Crystal  Symmetry  System  Theory  Remark  Result  expt.
La5Ge3F  I4/mcm  -  DFT (r2SCAN)  -  net spin moment 0.2 μB/atom  -
La2Pd4SnGe3  P-4m2  -  DFT (r2SCAN)  -  distance between the nearest palladium and germanium atoms 2.48 Å; distance between the nearest palladium and tin atoms 2.65 Å; distance between the nearest lanthanum and palladium atoms 3.35 Å  -
Ca2TiO4  Pnma  point defect Cl_O, crystallographic site 8d, x/a = 0.16, y/b = 0.54, z/c = 0.28  r2SCAN with HSE06 band edges  -  donor level (+1/0) above Ev 4.39 eV; donor level (+1/0) below Ec 1.44 eV; acceptor level (0/-1) above Ev 5.37 eV; acceptor level (0/-1) below Ec 0.46 eV  -
TiAl5  P6322  -  DFT (r2SCAN)  -  ε2^inter(0.5 eV) 107; ε2^inter(0.75 eV) 69; ε2^inter(1 eV) 48; ε2^inter(1.25 eV) 47; ε2^inter(1.5 eV) 38; ε2^inter(2 eV) 28  -
Mg4NiPt3  I4/mmm  (101) facet, top layer half a layer of Ni, then Mg  DFT (r2SCAN)  -  surface energy 1.5 J/m^2  -
CsUAuSe3  Cmcm  -  DFT (PBEsol)  -  volume 29 Å3/atom  -
MgZnSe2  P3m1  holes  HSE06 with spin–orbit coupling  -  thermopower S with 1e+18 carriers/cm³ at 900 K 709 μV/K; thermopower S with 1e+19 carriers/cm³ at 900 K 511 μV/K; thermopower S with 1e+20 carriers/cm³ at 900 K 315 μV/K; thermopower S with 1e+21 carriers/cm³ at 900 K 142 μV/K  -
La2Pt2Ge  Immm  -  DFT (r2SCAN)  -  electric field gradient Vzz at La 8.16 ×10²¹ V/m²; La quadrupolar coupling magnitude 40.6 MHz; highest-frequency La NQR line 8.66 MHz; electric field gradient Vzz at Ge -8.80 ×10²¹ V/m²; Ge quadrupolar asymmetry parameter ηQ 0.46  -
Ba12Zn12ZrTiS28  I4/m  -  HSEsol  -  net spin moment 0.0 μB/atom  -
half-Heusler LiInGe  -  -  DFT (r2SCAN)  -  wavelength at the reflectance minimum 500 nm; dip reflectivity R_dip 46 %  -
Ti2SnSe6  P-31m  applied [11-20]–[1-100] shear of +3.6%  DFT-LDA  -  N(E) within ~0.2 eV of EF 0.377 states/eV per atom  -
LaPO4  I4_1/a  -  SevenNet-l3i5 (machine-learned potential)  -  lowest zone-centre optic mode frequency (negative when imaginary) 96.11 cm^-1  -
Fd-3m C(100) on Cmce Bi2TeO6(010), fit 2  -  -  r2SCAN+rVV10  -  work of separation (WoS) 4.36 J/m^2; minimum distance across the interface d_min 1.23 Å  -
PdAu2Bi  P4/mmm  -  DFT (r2SCAN)  -  unscreened free-electron (Drude) plasma energy 6.17 eV; minimum principal-axis bare plasma energy ħω_p,min 5.69 eV; lowest plasmon energy 11.72 eV; negative of the ratio of the real to the imaginary part of the permittivity at 633 nm 0.29; total solar absorptance of an opaque surface 35 %; luminous transmittance of a 10 nm thick film 21 %  -
Pd3Au12In  P4/mmm  -  DFT (r2SCAN)  -  volume-specific absorption cross-section σ_abs/V of a small sphere in H₂O (400–700 nm) 25 μm²/μm³; volume-specific absorption cross-section σ_abs/V of a small sphere in H₂O (700–1350 nm) 3.5 μm²/μm³  -
TiCrIr2B2  P-62m  -  DFT (r2SCAN)  -  net spin moment 0.1 μB/atom  TiCrIr2B2 (phase not stated): saturation moment per atom = 0.0083 μB (2 K, at 5 T)
Sr2Zn15Ga2  R-3m  -  DFT (r2SCAN)  -  product of resistivity and electron mean free path along the least favourable axis 23.2 ×10⁻¹⁶ Ω m²  -
Th6Mg23  Fm-3m  -  DFT (r2SCAN)  -  electronic density of states N(EF) with SO coupling 0.72 per eV per atom  -
GaAlP2S8  P222  -  hybrid DFT (HSE06)  -  high-frequency dielectric constant ε∞ 3.84; index of refraction (n) 1.96; optical birefringence 0.153; sub-bandgap reflectance 0.105; electronic dipole polarizability 35.1 Å³ per formula unit  -
TbYGeBr2  P3m1  -  r2SCAN+rVV10  -  volume 29 Å3/atom  -
FeCr2SeS3  Cm  at 600 K  DFT (r2SCAN)  -  cubic force at classical thermal amplitudes (% of harmonic) 24; % of heat-carrying phonon scattering from 4ph processes 17; coherence contribution to lattice thermal conductivity in percent 15  -
Ca2Pd3Ge  R-3m  inner-shell 2p electrons of Ca atoms, reference: calcium, in space group 225  DFT (r2SCAN)  -  electron binding energy with the Fermi level taken as zero 345.69 eV; BE shift -0.51 eV; initial-state core-level shift -1.00 eV; core-hole screening contribution to the binding energy shift 0.49 eV  -
AgFeW2O8  P2/c  -  r2SCAN+U  -  shear modulus of elasticity 43 GPa; Young's modulus E 115 GPa  -
ScTiAg4Al2  P4/mmm  -  DFT (PBEsol)  -  N(E) within ~0.2 eV of EF 0.339 states/eV per atom  -
Ca4As2S  I-42d  -  r2SCAN shifted to the HSE06 gap  -  long-wavelength refractive index 2.67; high-frequency dielectric constant ε∞ 7.13; index of refraction at 589 nm 3.03; Δn (long-wavelength limit) 0.046; birefringence (λ = 589 nm) 0.089; direct absorption edge (α = 1 μm⁻¹) 2.50 eV  -
CaRhAuSi2  I-4m2  -  DFT (r2SCAN)  -  mean Ca Bader volume 13.1 Å³; mean Rh Bader volume 20.2 Å³; mean Au Bader volume 22.8 Å³; mean Si Bader volume 15.9 Å³  -
Y3MgRh4  R-3m  -  DFT (r2SCAN)  -  spectral reflectance R(λ) at 450 nm 36 %; spectral reflectance R(λ) at 550 nm 49 %; spectral reflectance R(λ) at 633 nm 58 %; spectral reflectance R(λ) at 650 nm 59 %  -
NiPtAu2Ag4  Pc  2/2 superlattice  DFT (PBEsol)  -  volume 16 Å3/atom  -
Cs4RbNaAs2  P-6m2  -  hybrid DFT (HSE06)  -  calculated band gap 0.4 eV  -
La4C5Cl2  C2/m  -  DFT (r2SCAN)  -  Drude plasma frequency 2.71 eV; root mean square (RMS) electron velocity on the Fermi surface 4.00 ×10⁵ m/s; ρ0λ product 29.9 ×10⁻¹⁶ Ω m²; ħω_p,min 2.16 eV; largest principal plasma frequency 2.95 eV; ρλ along the most favorable axis 25.5 ×10⁻¹⁶ Ω m²  -
BaCuScTe3  Cmcm  hole-type charge carriers  r2SCAN with spin–orbit coupling  The undoped crystal's own electrons and holes change the coefficient by 10 μV/K or more up to 10¹⁹ per cm³ at 600 K and up to 10¹⁹ at 900 K, and the second set's often at heavier doping and lower temperature too. Those values hang on the gap, and on giving electrons and holes the same relaxation time. r2SCAN usually makes a gap too narrow. HSE06 gives these bands a gap of 0.60 eV  max. power factor/τ (T = 300 K) 3.3 ×10¹⁰ W/(m K² s); max. power factor/τ (T = 600 K) 11 ×10¹⁰ W/(m K² s); max. power factor/τ (T = 900 K) 19 ×10¹⁰ W/(m K² s)  -
LaSbO4  C2/c  -  DFT (PBEsol)  -  lowest zone-centre optic mode frequency (negative when imaginary) 97.56 cm^-1; one-third of the trace of the high-frequency dielectric tensor 4.497; n_avg (long-wavelength limit, mean over directions) 2.121  -